SnYLa5SiC2 (Immm, no. 71)
functional: r²SCAN
remark: doubtful: the cell and its end members may not have kept one structure
energy of mixing from Y6SnSiC2 and La6SnSiC2 in the Fm-3m structure: 16.23 meV/atom